r²SCAN predicts that a neutral vacancy on the zirconium sublattice in Zr₅GaSn₃ (No. 193) (under Zr-rich growth conditions, lattice site 4d (1/3, 2/3, 0)) has a formation energy of the unrelaxed defect of 2.55 eV and a change in total magnetization of 0.0 μ_B.